Calculated properties

C14 Cr2Ti was studied in r²SCAN, where its bulk modulus B equals 212 GPa. As measured, it has a bulk modulus of 159 GPa (C14).
InAg2Ba (space group R-3m) was studied in r²SCAN, where its ε″ (interband, 0.5 eV) equals 51, its ε″ (interband, 0.75 eV) equals 31, its ε″ (interband, 1 eV) equals 22, its ε″ (interband, 1.25 eV) equals 15, its ε″ (interband, 1.5 eV) equals 13 and its ε″ (interband, 2 eV) equals 9.0.
In2CeCsI6 (space group R3) was studied in r2SCAN+U, where its distance to the convex hull equals 39 meV/atom and its crystallographic density Dx equals 4.09 g cm⁻³.
A chlorine dopant on a sulfur site in P2N6H10S (space group P2_1/c) was studied in r2SCAN+rVV10 with HSE06 band edges, where its ε(+/-) − Ev equals 2.66 eV and its Ec − ε(+/-) equals 2.99 eV.
cubic PbS(110)/ferroelectric orthorhombic HfO2(110) was studied in r2SCAN+rVV10, where its work of separation equals 0.959 J/m^2, its shortest interatomic distance across the interface equals 2.33 angstrom and its interface dipole (ID) equals 0.355 eV.
Mn2MgO4 (space group I4_1/a) was studied in r2SCAN+U, where its CBM effective mass equals 1.70 mₑ.
Within r2SCAN with HSE06 band edges, a-HfO2 covered by largely disordered ScZn, with 4.5 interfacial O atoms per nm² (remark: a learned potential made the glass; doubtful) is found to have a p-type SBH of 4.521 eV.
CrFeGeSe4 (space group P4_122) was studied in r²SCAN, where its Fe-3d N(EF) per eV per Fe atom equals 0.35, its Cr-3d N(EF) per eV per Cr atom equals 0.11, its Ge-4s N(EF) per eV per Ge atom equals 0.18, its Ge-4p N(EF) per eV per Ge atom equals 0.013 and its Se-4p N(EF) per eV per Se atom equals 0.12.
Within HSE12, CrCu2Pd (space group P4/mmm) (on the lattice of CrPt2Pd) is found to have a magnetization M of 1.2 μB per atom.
InYLiCa (space group F-43m) was studied in GGA-PBEsol, where its bulk modulus B equals 41 GPa.
Ce on In's site in amorphous InGaZnO4 (mean over sites, Fermi level at the valence band's top, against fcc Ce and tetragonal In) was studied in r²SCAN (remark: the same calculation in HSE06 failed its lab check; a learned potential made the glass; a lower structure may be missing), where its formation energy in charge state 0 equals -4.36 eV.
NiPt2Co2 (space group Imm2) was studied in PBEsol+DMFT, where its calculated Eg equals 0.0 eV.